crystal, symmetry, method, remark, mixing enthalpy with respect to P21/m PdTeI2 and P21/m PdTeBr2 [meV/atom]
PdTeIBr, "P21/m, monoclinic", r2SCAN+rVV10, doubtful: it includes the strain energy of another functional's geometry, 2.893